Within SevenNet-0 (machine-learned potential), HfTiVInC (Pmmm) (remark: doubtful: the cell and its end members may not have kept one structure) is found to have an E_mix (ref. HfTi2InC and HfV2InC, both P4/mmm) of -11.94 meV atom⁻¹.